DFT results

TiPtNiZn [I-4m2] by GGA-PBEsol → volume of the unit cell 106.5 Å³, number of formula units Z 2
half-Heusler LiZnAs [F4̄3m, no. 216] by GGA-PBE → volume of the conventional unit cell (Z = 4) 216.0 Å³
sodium lithium copper bromide Na₂LiCuBr₅ [Cmc2₁, no. 36] by r2SCAN+U+rVV10 → volume of the unit cell (Z = 4) 873.7 Å³
YNiGa2Al4 [P4/mmm] by r²SCAN → cell volume V 137.3 Å³, number of atoms in the cell 8